Simulation summary

Crystal; Symmetry; Theory; Remark; Result
chalcopyrite copper aluminium ditelluride; -; r2SCAN; -; "cell volume V (16 atoms) 438.6 Å³; volume per atom 27.41 Å³"
InGa₃Al₂As₆; #8; PBEsol; -; cell volume V (24 atoms) 567.1 Å³
CsCl-type strontium monotelluride; #221; PBEsol; -; unit cell volume (Z = 1) 64.72 Å³
V2TaNbO8; Immm; PET-OMat-S (machine-learned potential); -; "unit-cell volume (24 atoms) 277.9 Å³; volume per atom 11.58 Å³"
TiSSe; P-3m1; GFN1-xTB (tight binding); doubtful: it relaxed to a cell whose proportions differ from the given one's by over 8%; "unit-cell volume (6 atoms) 109.2 Å³; volume per atom 18.20 Å³"
Pt2Ga3; P-3m1; PBEsol; -; "unit cell volume 81.37 Å³; number of atoms in the cell 5"
BiSeBr (bismuth selenide bromide); #156; vdW-DF3-opt2; -; "cell volume (Z = 1) 94.38 Å³; volume per atom 31.46 Å³"
RbTaF₆ (rubidium hexafluorotantalate(V)); #166; HSE06; -; "unit-cell volume (hexagonal axes) 452.0 Å³; number of formula units Z 3"
KVWO₆; #46; PBE+U; -; "unit cell volume 536.8 Å³; number of formula units Z 4"
CaCrO3; Pnma; HSE06; -; "conventional cell volume 207.8 Å³; number of formula units Z 4"
Li₂MgSiTe₄; #12; r2SCAN+rVV10; -; unit cell volume (32 atoms) 923.8 Å³
BaSr₂Zr₃O₉; #65; PBE; -; "unit cell volume (Z = 2) 443.0 Å³; volume per atom 14.77 Å³"
NaCP; #9; PBEsol; -; "unit cell volume 250.9 Å³; number of atoms in the cell 12"
tetragonal InTe; I4/mcm; PBEsol; -; volume of the unit cell (Z = 8) 488.4 Å³
ordered In₀.₅Ga₀.₅As₀.₅Sb₀.₅; #123; CHGNet 0.3.0 (machine-learned potential); -; "cell volume (4 atoms) 98.22 Å³; volume per atom 24.56 Å³"
NiPdAu₅CdIn; #1; r2SCAN; -; unit cell volume (Z = 1) 153.0 Å³
Au₂In₂Mo₉Se₁₁; #15; HSE06; -; "volume of the unit cell (Z = 4) 2074 Å³; volume per atom 21.60 Å³"
InGa₃NAs₃; #6; MACE-MPA-0 (machine-learned potential); -; "unit cell volume 171.7 Å³; number of atoms in the cell 8; volume per atom 21.46 Å³"
YNiGa₂; #63; PBEsol; -; "unit cell volume 267.4 Å³; number of formula units Z 4; volume per atom 16.71 Å³"
BiTeI (bismuth tellurium iodide); #156; PBE+D4; -; unit-cell volume (Z = 1) 111.1 Å³
ordered ReS₁.₂₅Se₀.₇₅; #156; PBE+D3(BJ); -; "unit-cell volume 211.3 Å³; number of atoms in the cell 12; volume per atom 17.61 Å³"
CSi₃; #115; PET-MAD-S 1.6 (machine-learned potential); -; unit cell volume (4 atoms) 57.97 Å³
BaCoSiO₄ (barium cobalt orthosilicate); #146; r2SCAN+U; -; "cell volume (hexagonal axes) 341.7 Å³; number of formula units Z 3"
LaCo₂SiAs; #107; r2SCAN+rVV10; -; "unit-cell volume 164.1 Å³; number of formula units Z 2"